Simulation summary

r2SCAN run on AgCuIn4 [Cccm], neutral Cu interstitial, 36-atom cell, from the pure elements finished: defect formation enthalpy ΔHf = 0.69 eV
r2SCAN run on orthorhombic Ti₂NbAl₃ [Cmmm, #65] finished: imaginary dielectric function ε2 (interband only) at 3 eV = 14, imaginary dielectric function ε2 (interband only) at 5 eV = 8.9
ensemble Monte Carlo (on r2SCAN's valleys corrected by HSE06, with an input set by hand) run on Li2HfN2 [P-3m1], bands: hse06, direction: fastest, kelvin: 300, field: 100, length: 50, alpha: 0.91 (remark: with an input chosen by hand) finished: μe along the field (Monte Carlo) = 59 cm²/(V s)
OFR2 run on tetragonal SrNi₂Ga₂ [P4/nmm, #129] (remark: doubtful: it includes the strain energy of another functional's geometry) finished: formation enthalpy = -0.40 eV per atom
SevenNet-l3i5 (machine-learned potential) run on IrFeBi2O8 [Cmmm] finished: min. optical phonon freq. at Γ (imag. as negative) = 51.93 cm⁻¹
PBEsol run on tetragonal CoPtPdCu [P4mm, #99], Ga at the Cu position, 1 in 8 finished: ΔE_sub = -1.38 eV
r2SCAN+rVV10 run on P4/nmm CuMnAs(110) on P63/mmc Ta4AlC3(0001) finished: work of separation = 3.35 J m-2, d_min (film–substrate) = 2.61 Å, CPD = -0.79 eV
r2SCAN+U run on monoclinic CaWF₅ [C2/c, #15] finished: formation enthalpy = -3.22 eV per atom
r2SCAN+rVV10 run on monoclinic Ag₂AlBr₅ [C2/c, #15] finished: convex hull distance ΔE_hull = 59 meV atom⁻¹, cohesive energy per atom = 2.97 eV per atom, ρ = 4.45 g/cm³
vdW-DF-C09 run on monoclinic Zr₂NiSn [P2₁/m, #11] (remark: doubtful: it includes the strain energy of another functional's geometry) finished: formation enthalpy = -0.44 eV per atom
r2SCAN run on orthorhombic YAlGe [Cmcm, #63] (remark: metallic, and in good metals electrons carry most of the heat) finished: carrier thermal conductivity at 300 K according to the Wiedemann–Franz law = 40 W/m·K, ratio of bulk modulus to shear modulus = 1.42, longitudinal wave speed cL = 5.75 km s⁻¹, shear wave velocity = 3.46 km s⁻¹, vm = 3.83 km s⁻¹, Debye temperature TD = 418 K, κL,min = 0.95 W/m·K
a dielectric-dependent hybrid + SOC run on KNb0.25Ta0.75O3/Ca0.5Ba0.5HfO3 interface on a (001) KNb0.25Ta0.75O3 substrate finished: valence band step from Ca0.5Ba0.5HfO3 to KNb0.25Ta0.75O3 = 0.215 eV, calculated band gap Eg of KNb0.25Ta0.75O3 = 3.450 eV, calculated band gap Eg of Ca0.5Ba0.5HfO3 = 5.921 eV
r2SCAN+rVV10 run on F-43m CdS(110) on F-43m InP(110) (remark: this method missed its lab check) finished: conduction band step from InP to CdS = -0.29 eV; vs expt.: the interface of InP with CdS: conduction band offset = 0.3 eV (in size, (100) face, crystalline CdS on InP(100), photoemission)
r2SCAN run on cubic BaOsO₃ [Pm3̄m, #221] finished: mean net atomic charge of Ba from Bader analysis = 1.59 e, mean net atomic charge of Os from Bader analysis = 1.98 e, mean net atomic charge of O from Bader analysis = -1.19 e
r2SCAN run on monoclinic ordered Mg₀.₈Zn₀.₂O [C2/m, #12] finished: elastic tensor component C44 = 133 GPa, elastic tensor component C55 = 120 GPa, elastic tensor component C66 = 99.6 GPa, elastic tensor component C15 = 9.2 GPa, elastic tensor component C25 = 18.4 GPa, elastic tensor component C35 = -27.2 GPa
HSE06 run on rhombohedral B₅PAsSb₃ [R3m, #160], +1.5% biaxial strain in the (10-10) plane, other dimensions held finished: min. optical phonon freq. at Γ (imag. as negative) = 73.34 cm⁻¹